First-principles data

## MgSb2SiTe6 in P3, no spin
r2SCAN+rVV10 results
volume per atom: 31.8 Å³/atom

## beta-SeO2, +1.6% biaxial strain in the (001) plane
r2SCAN+D3(BJ) results
softest optical mode frequency at q = 0 (negative if unstable): 40.79 cm⁻¹

## BaSrTe4 in P4/nbm
r2SCAN+rVV10 shifted to the HSE06 gap results
calculated absorption onset relative to the band gap: 0.97 eV
photon energy hν at the 10 per micron onset of direct absorption: 2.23 eV
α_dir(589 nm): 4.6 per μm
photovoltaic efficiency limit of a 0.5 μm film from direct optical transitions: 9.7 %

## FrY5Te8 in C2/m
r2SCAN+rVV10 results
⟨V_Bader⟩(Fr): 47.0 Å³
⟨V_Bader⟩(Y): 16.4 Å³
⟨V_Bader⟩(Te): 48.1 Å³

## Hf5O2N5 in C2/m
r2SCAN results
free-carrier plasma energy without interband screening: 2.99 eV
minimum principal-axis bare plasma energy ħω_p,min: 1.48 eV
energy of the lowest-lying plasmon: 1.54 eV
onset of interband transitions: 2.34 eV
transparency window width above the plasmon energy: 0.81 eV
solar absorptance of an opaque sample: 70 %

## Na2AgF4 in P21/c, at 300 K
r2SCAN results
lattice thermal conductivity (κ_l) along [100]: 2.9 W/m·K
κ_L,b: 1.9 W/m·K
lattice thermal conductivity along the c axis: 2.6 W/m·K

## CsSmO2 in P63/mmc, holes
HSE06 results
maximum S²σ/τ at room temperature: 20 ×10¹⁰ W/(m K² s)
maximum S²σ/τ at 600 K: 36 ×10¹⁰ W/(m K² s)
maximum S²σ/τ at 900 K: 42 ×10¹⁰ W/(m K² s)

## LiCdBO3 in P-1
rev-vdW-DF2 results
crystal density: 4.44 g/cm3
energy relative to competing phases: -8 meV per atom
experiment: density = 4.5 g/cm³ (α, triclinic)

## BaTeSe3 in P21/c
r2SCAN+rVV10 results
single-crystal elastic constant C46: -7.9 GPa

## amorphous tin magnesium zinc oxide (Sn0.6Mg0.29Zn0.11O1.6)
r2SCAN results
remark: a learned potential made the glass
dielectric constant κ (static): 13.499

## scheelite-type LiScF4
r2SCAN results
Pugh ratio (K/G): 2.97
speed of sound (longitudinal): 6.53 km/s
shear sound velocity: 3.15 km/s
mean sound velocity v_m: 3.54 km/s
θ_D: 484 K
minimum lattice thermal conductivity κ_min: 1.5 W/m·K

## MgAl2Si2 in P-3m1
r2SCAN with spin–orbit coupling results
remark: The undoped crystal's own electrons and holes change the coefficient by 10 μV/K or more up to 10²¹ per cm³ at 300 K, up to 10²¹ at 600 K and up to 10²¹ at 900 K, and the second set's often at heavier doping and lower temperature too. Those values, of which some even have their sign reversed, hang on the overlap, and on giving electrons and holes the same relaxation time. r2SCAN can close a real gap. HSE06 gives these bands no gap
ratio of electrical conductivity to relaxation time at room temperature without doping: 69 ×10¹⁸ per Ω m s
ratio of electrical conductivity to relaxation time at 600 K without doping: 76 ×10¹⁸ per Ω m s
ratio of electrical conductivity to relaxation time at 900 K without doping: 85 ×10¹⁸ per Ω m s

## Pt(NH3)2(NO2)2 in C2/m
r2SCAN+rVV10 shifted to the HSE06 gap results
photon energy hν at the 1 per micron onset of direct absorption: 3.96 eV
calculated absorption onset relative to the band gap: 0.21 eV
photon energy hν at the 10 per micron onset of direct absorption: 5.04 eV
α_dir(589 nm): 0.00 per μm
photovoltaic efficiency limit of a 0.5 μm film from direct optical transitions: 0.0 %

## Hg3SeTe2 in C2
PET-MAD-S 1.6 (machine-learned potential) results
volume per atom: 31.7 Å³/atom

## Td-WTe2
r2SCAN with spin–orbit coupling results
remark: The undoped crystal's own electrons and holes change the coefficient by 10 μV/K or more up to 10²⁰ per cm³ at 300 K, up to 10²¹ at 600 K and up to 10²¹ at 900 K, and the second set's often at heavier doping and lower temperature too. Those values, of which some even have their sign reversed, hang on the overlap, and on giving electrons and holes the same relaxation time. r2SCAN can close a real gap. HSE06 gives these bands no gap
relaxation-time-normalized electrical conductivity of the undoped crystal parallel to the a axis at room temperature: 13 ×10¹⁸ per Ω m s
relaxation-time-normalized electrical conductivity of the undoped crystal parallel to the a axis at 600 K: 21 ×10¹⁸ per Ω m s
relaxation-time-normalized electrical conductivity of the undoped crystal parallel to the a axis at 900 K: 32 ×10¹⁸ per Ω m s
b-axis electrical conductivity per relaxation time σ/τ of the undoped material at room temperature: 8.5 ×10¹⁸ per Ω m s
b-axis electrical conductivity per relaxation time σ/τ of the undoped material at 600 K: 15 ×10¹⁸ per Ω m s
b-axis electrical conductivity per relaxation time σ/τ of the undoped material at 900 K: 22 ×10¹⁸ per Ω m s

## Co3Pd2 in P-3m1
BEEF-vdW results
D(E) averaged from about 0.2 eV below to about 0.2 eV above E_F: 0.998 states/eV per atom
spin polarization near E_F: -45.68 %
largest single-site spin moment (m_max): 1.805 μB

## InGaZnO4 in P2/m, O vacancy, an ordered alloy
PBE0 results
trap level E_t − E_v (0/+2): 2.91 eV

## lithium niobate-type MgTiO3
HSE06 results
calculated energy gap: 5.18 eV
experiment: MgTiO3 (geikielite, R-3): band gap = 3.7 eV

## Pnma ThSe2(001) on C2/c ZrMo2O8(20-1)
r2SCAN+rVV10 results
ideal work of separation (W_sep): 0.99 J m⁻²
minimum distance across the interface d_min: 2.22 Å
interface dipole barrier: -0.57 eV

## PbSiAs2 in I-42d
HSE06+D3 results
E_f: 0.03 eV atom⁻¹

## Z-phase CrTaN, double counting: following, bands: r2scan, kelvin: 600
r2SCAN+DMFT at 600 K results
magnetic-ion character at the poorer band edge in DMFT, set to 0 if gapless or if a wide band determines the gap: 0.00 %

## Na2LiIrCl6 in R3, Hg substituting for Na (site 1 of 2), 1 in 8
PBEsol+SOC results
total spin moment m_s of the cell: 0.963 μB
largest single-site spin moment (m_max): 0.293 μB
maximum absolute local orbital moment: 0.010 μB

## YGa6 in P4/nbm, neutral Ga interstitial, 28-atom cell, Ga-rich
r2SCAN results
remark: doubtful
formation enthalpy: 0.95 eV

## Y3Mg2Pt3 in P63/mcm
r2SCAN results
volume-normalised absorption cross-section of a small spherical particle in water over 400–700 nm: 23 μm²/μm³
volume-normalised absorption cross-section of a small spherical particle in water over 700–1350 nm: 4.5 μm²/μm³

## Ge2C3 in I-4m2, on the lattice of Si2C3
HSE06 results
calculated energy gap: 1.75 eV

## Li2UI6 in P-31c
r2SCAN+rVV10 shifted to the HSE06 gap results
calculated absorption onset relative to the band gap: 0.02 eV
photon energy hν at the 10 per micron onset of direct absorption: 3.47 eV
α_dir(589 nm): 0.00 per μm
photovoltaic efficiency limit of a 0.5 μm film from direct optical transitions: 4.2 %

## ReNb2WSe8 in Pmm2
rVV10 results
D(E) averaged from about 0.4 eV below to about 0.4 eV above E_F: 0.320 states/eV per atom

## Ni2O(BO3) in Pnma
HSE06 results
high-frequency dielectric constant ε_∞: 6.84
refractive index (RI): 2.61
birefringence δ: 0.629
reflectance in the transparent region below the gap: 0.200
clamped-ion polarisability: 10.0 Å³ per formula unit

## ordered InBr0.25Cl0.75 in Pmn21
r2SCAN+rVV10 results
convex hull distance ΔE_hull: 31 meV per atom
atomisation energy per atom: 2.91 eV atom⁻¹
crystal density: 4.43 g/cm3

## CuCdAuSiTe4 in Pc
r2SCAN+rVV10 results
maximum directional lattice thermal conductivity at room temperature from the Boltzmann transport equation with r2SCAN: 0.56 W/m·K

## Y6Mg23Ga in Fm-3m
r2SCAN results
λ_ep: 0.25
percentage of the electron-phonon coupling constant λ from the three lowest branches: 15 %
superconducting critical temperature T_c: 0.00 K
anisotropic superconducting transition temperature: 0.00 K
electronic specific heat coefficient γ including electron-phonon enhancement: 40 mJ/(K² mol of formula units)
D(E_F) including both spins: 0.45 per eV per atom

## ZnGa1.25Al0.75O4 in Fd-3m, chemically disordered alloy
HSE06 results
calculated energy gap: 4.91 eV